Task: estimate the SCAN+rVV10 result for MgZn2S2Se (Imm2).
Answer: cell volume V (12 atoms) 254.9 Å³

Q: What does PET-OMAD-S (machine-learned potential) give for Sc4Ga5Si3 (Cm)?
A: The unit cell volume is 411.3 Å³ and the number of formula units Z is 2.

Q: What does r2SCAN meta-GGA give for LiIrTe2 (P-3m1)?
A: The unit cell volume is 87.83 Å³ and the number of formula units Z is 1.

Q: What does PET-MAD-S 1.6 (machine-learned potential) give for 4H-Si (P63/mmc)?
A: The conventional cell volume is 161.5 Å³, the number of atoms in the cell is 8 and the volume per atom is 20.19 Å³.

Q: What does r2SCAN meta-GGA give for monoclinic Rb<sub>3</sub>S<sub>3</sub>Tm (#12)?
A: The unit cell volume is 1011 Å³ and the number of atoms in the cell is 28.

Task: estimate the r2SCAN meta-GGA result for rhombohedral germylrubidium (#160).
Answer: volume of the unit cell (hexagonal axes, 15 atoms) 274.2 Å³

Task: estimate the r2SCAN meta-GGA result for TaW4Mo3 (Pmmm).
Answer: cell volume 128.1 Å³ and number of atoms in the cell 8

Q: What does vdW-DF2 give for monoclinic Bi<sub>3</sub>ClO<sub>4</sub> (#15)?
A: The unit-cell volume (Z = 4) is 668.2 Å³ and the volume per atom is 20.88 Å³.

Q: What does r²SCAN+D3(BJ) give for orthorhombic Nb<sub>4</sub>Ta<sub>2</sub>Ti<sub>3</sub> (#69)?
A: The unit cell volume (36 atoms) is 624.9 Å³.

Q: What does r2SCAN meta-GGA give for NaPoSe2 (I41/amd)?
A: The cell volume V (Z = 4) is 433.6 Å³.

Task: estimate the DFT (PBEsol) result for hexagonal InLaPd (#189).
Answer: unit-cell volume 209.7 Å³ and number of formula units Z 3

Task: estimate the DFT (PBE) result for orthorhombic Cr<sub>9</sub>Os<sub>5</sub>Pt (#35).
Answer: cell volume 789.6 Å³ and number of atoms in the cell 60

Task: estimate the r2SCAN meta-GGA result for tetragonal As<sub>2</sub>CoMnSr (#119).
Answer: unit cell volume 204.1 Å³, number of atoms in the cell 10 and volume per atom 20.41 Å³

Q: What does DFT (PBEsol) give for trigonal Cd<sub>5</sub>HgTe<sub>6</sub> (#157)?
A: The cell volume is 411.5 Å³, the number of formula units Z is 1 and the volume per atom is 34.30 Å³.

Task: estimate the SevenNet-0 (machine-learned potential) result for Au4AlGa (Pmc21).
Answer: unit cell volume 210.5 Å³ and number of formula units Z 2

Q: What does BLYP give for tetragonal BaGa<sub>3</sub>La<sub>2</sub> (#123)?
A: The conventional cell volume (Z = 1) is 186.9 Å³.